Computed values

[PET-MAD-S 1.6 (machine-learned potential)] Li2PdH2 (#139): volume of the unit cell = 97.89 Å³, number of atoms in the cell = 10, volume per atom = 9.789 Å³
[PET-OMat-S (machine-learned potential)] SrYAu2Ga2 (#164): unit cell volume (Z = 1) = 140.4 Å³
[rVV10] SnGe2S5Te (P1): cell volume V = 207.4 Å³, number of atoms in the cell = 9
[HSE03] CdSn (Pm-3m): volume of the unit cell = 51.02 Å³, number of formula units Z = 1
[PBE+D3(BJ)] Ba2SrPbO (#123): volume of the unit cell = 159.5 Å³, number of atoms in the cell = 5
[PBEsol] W2TeO9 (#65): unit-cell volume = 357.0 Å³, number of formula units Z = 2
[PET-OMAD-S (machine-learned potential)] Si2GeO6 (#21): unit cell volume (18 atoms) = 264.0 Å³, volume per atom = 14.66 Å³
[PBEsol] BaCo2Ga5 (#71): volume of the unit cell = 286.5 Å³, number of atoms in the cell = 16, volume per atom = 17.90 Å³
[r²SCAN+rVV10] Rb2KAlP2 (#72): unit cell volume = 711.8 Å³, number of formula units Z = 4
[SevenNet-0+D3(BJ) (machine-learned potential)] yttrium tantalate (YTaO4) (#14): volume of the conventional unit cell = 159.2 Å³, number of formula units Z = 2, volume per atom = 13.27 Å³
[GAM] LaCaNi4In2 (#187) (remark: doubtful: it relaxed to a cell whose proportions differ from the given one's by over 8%): conventional cell volume (Z = 1) = 158.1 Å³
[PBEsol] ScLuY2O6 (#121): unit cell volume = 275.9 Å³, number of formula units Z = 2